r2SCAN+rVV10 gives CuCl(110) [F4̄3m] on a CuGaS₂(110) [I4̄2d] substrate (remark: this method missed its lab check) a valence-band edge of CuCl above that of CuGaS₂ of 0.39 eV and a conduction-band edge of CuCl above that of CuGaS₂ of -0.01 eV. r2SCAN meta-GGA gives Zr₂Rh₂AsP (P4̄m2) a formation energy per atom of -1.17 eV/atom. r2SCAN meta-GGA predicts that a (001)-oriented surface of Be₂PbSiP₄ (I4̄) (remark: may be polar) has an E_surf of 1.02 J m⁻². r2SCAN meta-GGA gives GdPt₂In (P6₃/mmc) a C_abs/V of a small sphere in water (400–700 nm) of 21 μm²/μm³ and a C_abs/V of a small sphere in water (700–1350 nm) of 5.9 μm²/μm³.